First-principles data

Task: estimate the r²SCAN result for quartz-type gallium orthoarsenate.
Answer: highest longitudinal piezoelectric constant e 0.24 C m⁻², longitudinal d_max 7.4 pC/N, maximum shear piezoelectric coefficient d 15.4 pC/N, absolute value of the hydrostatic piezoelectric charge coefficient 0.0 pC/N, largest longitudinal piezoelectric voltage constant 128 mV m/N and largest squared electromechanical coupling coefficient for thickness vibration 1.9 %

Q: What does r2SCAN+rVV10 give for Bi2Te2Se(0001) covered by IrO2(110) (remark: this method failed a lab check: work of separation)?
A: The ideal work of separation (W_sep) is 0.720 J/m².

Q: What does r2SCAN with spin–orbit coupling give for electrons in SiTeS (P21/c)?
A: The S (300 K, doping 1e+18 cm⁻³) is -594 uV/K, the S (300 K, doping 1e+19 cm⁻³) is -396 uV/K, the S (300 K, doping 1e+20 cm⁻³) is -202 uV/K and the S (300 K, doping 1e+21 cm⁻³) is -46 uV/K.

Q: What does HSE give for the (10-14) surface of CaZn(CO3)2 (R-3) (ending in O over O and C, from the bulk band edges)?
A: The surface IP is 7.72 eV.

Q: What does GGA-PBEsol give for Y4FeRuCo2 (Pm, monoclinic) (-0.75% (010) biaxial strain)?
A: The maximum first-shell bond length around iron is 2.208 Å and the relative change in the (010) interplanar spacing is 0.749 %.

Task: estimate the r2SCAN+rVV10 result for C2/c Ta2O5(100) on P42/mbc SeO2(100).
Answer: ideal work of separation (W_sep) 0.471 J/m², shortest interfacial contact distance 2.24 Å and interface dipole 0.649 eV

Task: estimate the r2SCAN shifted to the HSE06 gap result for K2NaH2Cl (P4/mmm, tetragonal).
Answer: long-wavelength limit of the optical refractive index n_∞ 1.59, clamped-ion dielectric permittivity ε(∞) 2.54, refractive index at 589 nm 1.62, long-wavelength birefringence 0.025, optical anisotropy Δn (589 nm) 0.028 and ν_d 29

Task: estimate the PET-OMat-S (machine-learned potential) result for Pb3ZnTe4 (P-43m, cubic).
Answer: single-crystal elastic constant C11 29.46 GPa, single-crystal elastic constant C12 26.03 GPa and single-crystal elastic constant C44 -9.62 GPa

Q: What does r²SCAN give for MgZr4In (Cmmm, orthorhombic)?
A: The Zr 4d orbital occupancy per atom is 3.1, the occupied Zr 4d band centre relative to E_F is -1.39 eV, the In 5s orbital occupancy per atom is 1.3, the occupied In 5s band centre relative to E_F is -5.94 eV, the In 5p orbital occupancy per atom is 2.9 and the occupied In 5p band centre relative to E_F is -2.14 eV.

Task: estimate the HSE result for the (110) surface of ZrRhAs (F-43m) (10.7 Å film).
Answer: surface IP 4.00 eV

Task: estimate the r²SCAN result for RbLu2CuSeS3 (Cmcm).
Answer: effective mass of holes in the a direction 0.37 m₀, hole effective mass along [001] 1.3 m₀ and hole mass along the b-axis 6.3 m₀

Q: What does r²SCAN give for SrCaCuSi3 (Fmmm, orthorhombic)?
A: The Sr 4d projected DOS at the Fermi level (states/eV per Sr atom) is 0.14, the Ca 3d projected DOS at the Fermi level (states/eV per Ca atom) is 0.16, the Cu 3d projected DOS at the Fermi level (states/eV per Cu atom) is 0.036 and the Si 3p projected DOS at the Fermi level (states/eV per Si atom) is 0.14.